Computed values

crystal	space group	case	theory	remark	result
YbPtSi	Pnma	-	r²SCAN	-	Fermi-level DOS including spin-orbit effects 1.89 per eV per atom
Hf$_{4}$Pd	I4/mmm	-	r²SCAN	-	Im ε$_{inter}$ at ħω = 3 eV 12; Im ε$_{inter}$ at ħω = 5 eV 10
ordered Cd$_{0.6}$Zn$_{0.4}$Te	Cm	ε$_{biax}$ = +1.6% in the (100) plane	r²SCAN	-	atomic volume 33.0 Å^3/atom
Be2CuGaTe4	I-42m	-	LDA	-	theoretical lowest direct band-gap energy E$_{dir}$ 1.404 eV
Rh2ZrS5	P-3m1	-	r2SCAN+rVV10	-	magnetic moment 0.00 μB/atom
SRO	C222$_{1}$	(001) surface plane, terminated by a half-occupied layer of O over SrO, O and Ru and, on the other side, terminated by a half-occupied layer of O over Ru	r²SCAN	-	mean surface energy γ 1.44 J m⁻²; average isotropic surface stress (positive = tensile) -0.8 N/m
SrRhCuH$_{6}$	P312	-	r2SCAN shifted to the HSE06 gap	-	refractive index for 589 nm light polarised normal to the c axis 3.06; refractive index n$_{c}$ at 589 nm 2.23
MgPdPtAl	F-43m	-	r²SCAN	-	average partial charge on magnesium by Bader partitioning 1.63 e; average partial charge on palladium by Bader partitioning -1.23 e; average partial charge on platinum by Bader partitioning -2.27 e; average partial charge on aluminum by Bader partitioning 1.87 e
Y$_{2}$Te$_{5}$	Cmcm	-	r2SCAN+rVV10	-	theoretical band gap E$_{g}$ 0.00 eV
Pd$_{3}$In$_{7}$	Im-3m	-	r²SCAN	-	Tc with μ* = 0.10 0.00 K; Tc with μ* = 0.16 0.00 K
ordered In$_{0.5}$Ga$_{0.5}$S	I4/mcm	-	PBEsol	-	formation energy per atom -0.59 eV per atom
PbInN	P4/nmm	-	r²SCAN	without LO-TO splitting	highest optical phonon frequency at Γ 541 cm-1
BaSi2-type strontium digermanide	-	(001) surface plane, terminated by Sr over 2 Ge	r²SCAN	-	azimuthally averaged tensile surface stress 0.3 N/m
cubic barium fluoride	-	Na$_{Ba}$ center	r2SCAN with HSE06 band edges	further charges may be stable	ZPL position for electron capture by a center of charge 0 5.96 eV; lattice relaxation energy for electron capture by the 0 charge state 2.80 eV; average vibrational quantum for electron capture by a centre of charge 0 45 meV; lower-bound Huang-Rhys factor for capture of an electron by the defect with charge 0 61.7; classical activation energy for non-radiative electron capture by a centre of charge 0 0.89 eV; emission peak energy for radiative electron capture in charge state 0 3.16 eV
BiInSe$_{2}$	R3m	-	HSE06 + spin-orbit coupling	-	undoped conductivity σ along lattice vector a divided by scattering time τ at 300 K 0.059 ×10¹⁸ per Ω m s; undoped conductivity σ along lattice vector a divided by scattering time τ at 600 K 0.81 ×10¹⁸ per Ω m s; undoped conductivity σ along lattice vector a divided by scattering time τ at 900 K 2.7 ×10¹⁸ per Ω m s; σ$_{cc}$/τ at zero doping and T = 300 K 0.030 ×10¹⁸ per Ω m s; σ$_{cc}$/τ at zero doping and T = 600 K 0.49 ×10¹⁸ per Ω m s; σ$_{cc}$/τ at zero doping and T = 900 K 2.0 ×10¹⁸ per Ω m s
chalcopyrite silver aluminium selenide	-	-	r2SCANh	-	formation energy per atom -0.79 eV per atom